PtAgCu₂ intermetallic [C2/m] was studied in GGA-PBEsol, where its ΔEf equals 0.01 eV per atom. Within vdW-DF-C09, a free-standing 2D crystal of yttrium oxyiodide [P4/nmm] (1 layer) is found to have an energy of cleavage of 0.34 J/m². barium zirconium oxide (BaZr₂O₅) [Cmmm] was studied in HSE, where its computed VBM–CBM gap equals 4.37 eV. K₂ZnGeO₄ [I4̄] was studied in r²SCAN, where its ΔEf equals -1.88 eV per atom. Hg3SnF6 [C2/m] was studied in an optimally tuned hybrid with spin-orbit coupling, where its computed VBM–CBM gap equals 3.92 eV. Within r²SCAN, barium silver arsenide (BaAg₆As₂) [P4/mmm] is found to have a mass per unit volume of 8.21 g/cm³, a ΔE vs. competing phases of 25 meV atom⁻¹, an E_coh of 3.08 eV per atom and a density of states at the Fermi level of 0.27 per eV per atom. Within GGA-PBE, magnesium cyanamide [R3̄m] (-1.2% biaxial strain in the (0001) plane) is found to have a directional harmonic mean hole mass ⟨1/mh*⟩⁻¹ of 1.237 mₑ, a strain energy Es of 1.762 meV atom⁻¹ and a mean in-plane normal stress in the tension-positive convention of -2.072 GPa. Within GGA-PBEsol, ordered In₀.₅Ga₀.₅O [R3̄m] is found to have a bulk modulus B of 145 GPa. Within r2SCAN+rVV10, Ga₂AlP₂As [P3m1] is found to have a directional harmonic mean hole mass ⟨1/mh*⟩⁻¹ of 0.252 mₑ. Within r²SCAN, RbLa2CuTe2S2 [Cmcm] is found to have a volume per atom of 31.1 Å³/atom. Within r2SCAN+U, nickel iron fluoride (NiFe₂F₆) [C2/m] is found to have a ΔEf of -2.40 eV per atom. Within GGA-PBEsol, indium(III) phosphide (at 2 GPa) is found to have a CBM effective mass of 0.06 mₑ. In experiments on InP (zincblende, F-43m) at ambient pressure, the electron mass is 0.078 m_e. Within GGA-PBEsol, hcp elemental silver [P6₃/mmc] (started as hcp) is found to have a phonon contribution to the basal-plane electrical resistivity at 300 K of 2.046 micro-ohm cm, a phonon resistivity ρph parallel to c at T = 300 K of 1.913 micro-ohm cm, a λ of 0.146 and an electron mean free path at 300 K of 43.82 nm. When Ag (Fm-3m) is measured, the electron–phonon coupling constant is 0.11 (tunnelling). When Ag (cubic, Fm-3m) is measured, the resistivity is 1.59 μΩ cm (293 K). When Ag (fcc, Fm-3m) is measured, the resistivity is 1.61 μΩ cm (298 K). Within r²SCAN, KClF₂ [P4/mmm] is found to have a volume per atom of 19.7 Å³/atom. K2NbO3(OH) [Cm] was studied in r²SCAN, where its r2SCAN electronic dielectric constant equals 3.62. Within GGA-PBEsol, L12 CuPt3 [Pm-3m] is found to have a polycrystalline longitudinal elastic wave velocity vl of 4.450 km s⁻¹, a polycrystalline shear wave velocity of 2.132 km s⁻¹ and an elastic Debye temperature θD of 295.0 K.